When Cs3F2Cl (P-3m1, No. 164) is calculated with PBEsol, the unit cell volume is 183.0 Å³, the number of atoms in the cell is 6 and the volume per atom is 30.49 Å³.
We ran revPBE on Sc5Ga3 (P63/mcm, No. 193) and found that its conventional cell volume (Z = 2) is 346.9 Å³ and its volume per atom is 21.68 Å³.
When Pt2GeSiSe2 (R3, No. 146) is calculated with r²SCAN+rVV10, the unit-cell volume (hexagonal axes) is 1293 Å³ and the number of atoms in the cell is 72.
We ran PBEsol on ScTiW4 (F-43m, No. 216) and found that its unit cell volume (Z = 4) is 418.2 Å³.
We ran r²SCAN on ScCuSn (R3m, No. 160) and found that its unit-cell volume (hexagonal axes, 27 atoms) is 523.8 Å³.
When HfZrS4 (P-4m2, No. 115) is calculated with PET-OMat-S+D3(BJ) (machine-learned potential), the unit cell volume is 120.9 Å³ and the number of formula units Z is 1.
We ran r²SCAN+rVV10 on beta-HgS (F-43m) and found that its cell volume (Z = 4) is 204.8 Å³.
We ran MS-B86bl on Ir4As4TeS3 (R3, No. 146) and found that its unit-cell volume (hexagonal axes) is 617.5 Å³ and its number of formula units Z is 3.
When NaLi6V8B18F2 (P3m1, No. 156) is calculated with r²SCAN, the conventional cell volume is 334.6 Å³ and the number of formula units Z is 1.
When Al2VCr2N5 (R3m, No. 160) is calculated with PBEsol (remark: doubtful), the volume of the conventional unit cell (hexagonal axes, Z = 3) is 255.4 Å³.
We ran PBE on Ag2TaNbO6 (R-3, No. 148) and found that its volume of the conventional unit cell (hexagonal axes) is 371.2 Å³ and its number of atoms in the cell is 30.
When P2Se3 (P-3m1) is calculated with r²SCAN+D3(BJ), the unit-cell volume (5 atoms) is 104.8 Å³ and the volume per atom is 20.95 Å³.
We ran r²SCAN on UTiO5 (C2/c, No. 15) and found that its unit cell volume is 363.4 Å³ and its number of formula units Z is 4.
When NbCo4In (F-43m) is calculated with r²SCAN, the unit-cell volume (24 atoms) is 319.2 Å³ and the volume per atom is 13.30 Å³.
We ran PBE on Fe3GaBi (R-3m, No. 166) and found that its conventional cell volume (hexagonal axes) is 463.9 Å³ and its number of atoms in the cell is 30.
We ran SCAN on cubic BaPbO3 (Pm-3m) and found that its cell volume (Z = 1) is 80.40 Å³ and its volume per atom is 16.08 Å³.
When Ca5YAg6 (Cmmm, No. 65) is calculated with r²SCAN, the unit cell volume (24 atoms) is 593.8 Å³.
When Li2Ga3N3H2 (R3m, No. 160) is calculated with HSE06, the unit cell volume (hexagonal axes, Z = 3) is 318.9 Å³ and the volume per atom is 10.63 Å³.
We ran revPBE+D3 on Ba2HgS5 (Pnma, No. 62) and found that its volume of the unit cell (Z = 4) is 857.3 Å³.
We ran r²SCAN on Li2PdH2 (I4/mmm, No. 139) and found that its unit cell volume (Z = 2) is 97.90 Å³.
When rutile-type PdF2 (P42/mnm, No. 136) is calculated with PBEsol, the unit cell volume (Z = 2) is 80.76 Å³ and the volume per atom is 13.46 Å³.
We ran Stillinger-Weber (force field) on 18R-ZnS and found that its volume of the conventional unit cell (hexagonal axes) is 710.9 Å³ and its number of atoms in the cell is 36.
We ran rVV10 on Ag2IrI6 (R-3, No. 148) and found that its unit cell volume (hexagonal axes, 27 atoms) is 878.7 Å³.
When Ta3Ru2W (P4/mmm, No. 123) is calculated with MACE-MPA-0 (machine-learned potential), the unit cell volume (6 atoms) is 98.45 Å³.
When Au2Te2Se (C2/m, No. 12) is calculated with PBEsol (remark: doubtful: the cells may differ in a second way, such as a distortion that only some of them made, so their differences needn't come from the stated change), the unit cell volume is 230.5 Å³ and the number of formula units Z is 2.
We ran PBE on Tl2LaF5 (C2/c, No. 15) and found that its cell volume (Z = 4) is 655.4 Å³ and its volume per atom is 20.48 Å³.
When Al4ZrHfO10 (Amm2, No. 38) is calculated with PBEsol, the unit cell volume (32 atoms) is 356.7 Å³ and the volume per atom is 11.15 Å³.
We ran r²SCAN on Ba8In6O17 (C2/m) and found that its volume of the unit cell (62 atoms) is 1099 Å³.
When Sc5SbSe5 (C2/m, No. 12) is calculated with MACE-MPA-0 (machine-learned potential), the unit-cell volume is 508.4 Å³, the number of formula units Z is 2 and the volume per atom is 23.11 Å³.
We ran PBE on ScGaN2 (R-3m, No. 166) and found that its volume of the conventional unit cell (hexagonal axes) is 127.8 Å³ and its number of formula units Z is 3.
When CrPt2Cd (P4/mmm, No. 123) is calculated with PBEsol, the unit cell volume (4 atoms) is 60.43 Å³.
We ran r²SCAN+rVV10 on ZrSCl (P3m1, No. 156) and found that its conventional cell volume (Z = 1) is 66.57 Å³.